{"compound": "Ba3CuAg2O6", "space_group": "C2/m", "method": "MACE-MPA-0 (machine-learned potential)", "unit cell volume (Z = 2) [Å³]": 407.4}
{"compound": "LuScO3", "space_group": "C2/m", "method": "MACE-MPA-0 (machine-learned potential)", "unit cell volume [Å³]": 246.3, "number of atoms in the cell": 20}
{"compound": "Au3GaAl8", "space_group": "Pm-3m", "method": "revTPSS", "conventional cell volume (Z = 1) [Å³]": 216.7, "volume per atom [Å³]": 18.06}
{"compound": "Ti2TaAl3", "space_group": "Cmmm", "method": "r2SCAN meta-GGA", "unit cell volume (Z = 2) [Å³]": 193.9, "volume per atom [Å³]": 16.16}
{"compound": "CdTa8", "space_group": "I4/mmm", "method": "r2SCAN+SOC", "unit cell volume [Å³]": 328.3, "number of formula units Z": 2}
{"compound": "Sn3Si5", "space_group": "Amm2", "method": "DFT (PBEsol)", "volume of the unit cell (16 atoms) [Å³]": 398.4}
{"compound": "Cd4SrSe2S3", "space_group": "Immm", "method": "r2SCAN meta-GGA", "unit cell volume (20 atoms) [Å³]": 455.5}
{"compound": "NaZnP", "space_group": "P4/nmm", "method": "r2SCAN meta-GGA", "cell volume [Å³]": 111.5, "number of atoms in the cell": 6, "volume per atom [Å³]": 18.58}
{"compound": "Au4Pd2Ca", "space_group": "I4/mmm", "method": "DFT (PBEsol)", "volume of the unit cell [Å³]": 252.2, "number of atoms in the cell": 14, "volume per atom [Å³]": 18.01}
{"compound": "Hf3Si2", "space_group": "P4/mbm", "method": "SevenNet-l3i5 (machine-learned potential)", "unit cell volume [Å³]": 181.4, "number of atoms in the cell": 10}
{"compound": "Sn2PbSi5", "space_group": "Cm", "method": "r2SCAN+SOC", "volume of the conventional unit cell [Å³]": 409.9, "number of formula units Z": 2}
{"compound": "Hf2N2Se", "space_group": "P-3m1", "method": "r2SCAN meta-GGA", "conventional cell volume [Å³]": 74.30, "number of formula units Z": 1, "volume per atom [Å³]": 14.86}
{"compound": "Li2Pt3Ti", "space_group": "Cmmm", "method": "BEEF-vdW", "unit cell volume [Å³]": 171.7, "number of atoms in the cell": 12}
{"compound": "strontium metaniobate", "space_group": "C2/m", "method": "DFT (PBEsol)", "cell volume (18 atoms) [Å³]": 261.6}
{"compound": "WVCN", "space_group": "R-3m", "method": "SevenNet-l3i5 (machine-learned potential)", "volume of the conventional unit cell (hexagonal axes) [Å³]": 232.5, "number of formula units Z": 6}
{"compound": "Ga8TeSe7", "space_group": "P3m1", "method": "PET-MAD-S 1.6+D3(BJ) (machine-learned potential)", "unit cell volume [Å³]": 401.5, "number of formula units Z": 1}
{"compound": "AlSc5N6", "space_group": "C2/m", "method": "PET-OMat-S (machine-learned potential)", "unit cell volume (24 atoms) [Å³]": 265.5}
{"compound": "GaNS2Cl6", "space_group": "Imm2", "method": "r2SCAN+D4", "unit cell volume (Z = 2) [Å³]": 614.4}
{"compound": "Zn4AuBa5", "space_group": "P4/mmm", "method": "DFT-LDA", "unit cell volume (10 atoms) [Å³]": 301.8}
{"compound": "In3Al", "space_group": "I4/mmm", "method": "rSCAN", "volume of the unit cell [Å³]": 192.4, "number of atoms in the cell": 8}
{"compound": "Fe2PbS4", "space_group": "I4/m", "method": "HSE03", "volume of the conventional unit cell [Å³]": 334.7, "number of atoms in the cell": 14, "volume per atom [Å³]": 23.90}
{"compound": "BeCuP", "space_group": "F-43m", "method": "DFT (PBE)", "unit cell volume [Å³]": 153.1, "number of formula units Z": 4}
{"compound": "IrFe3", "space_group": "Fm-3m", "method": "r2SCAN meta-GGA", "volume of the unit cell (16 atoms) [Å³]": 203.0, "volume per atom [Å³]": 12.69}
{"compound": "ReMnCd2O6", "space_group": "Fm-3m", "method": "CHGNet 0.3.0 (machine-learned potential)", "cell volume V (40 atoms) [Å³]": 514.9}
{"compound": "YSnSbS4", "space_group": "I-4m2", "method": "PET-OMAD-S (machine-learned potential)", "cell volume (Z = 2) [Å³]": 336.7, "volume per atom [Å³]": 24.05}
{"compound": "Al5P4Sb", "space_group": "I-4", "method": "PET-MAD-S 1.6 (machine-learned potential)", "volume of the conventional unit cell [Å³]": 441.9, "number of formula units Z": 2}
{"compound": "type-II clathrate Na3Si17", "method": "BLYP", "cell volume [Å³]": 3368, "number of formula units Z": 8, "volume per atom [Å³]": 21.05}
{"compound": "Al2CuTi2", "space_group": "I4mm", "method": "MACE-MPA-0 (machine-learned potential)", "volume of the unit cell [Å³]": 151.2, "number of atoms in the cell": 10}
{"compound": "CuAgBa2", "space_group": "R3m", "method": "DFT-LDA", "volume of the conventional unit cell (hexagonal axes) [Å³]": 403.2, "number of formula units Z": 3, "volume per atom [Å³]": 33.60}
{"compound": "GaScYN3", "space_group": "Imm2", "method": "SevenNet-0 (machine-learned potential)", "unit cell volume [Å³]": 146.2, "number of formula units Z": 2}
{"compound": "Cs2Sc18S21", "space_group": "P-62m", "method": "r2SCAN meta-GGA", "unit cell volume [Å³]": 835.2, "number of formula units Z": 1}
{"compound": "strontium digallide", "space_group": "P6/mmm", "method": "r2SCAN meta-GGA", "cell volume V (Z = 1) [Å³]": 77.59, "volume per atom [Å³]": 25.86}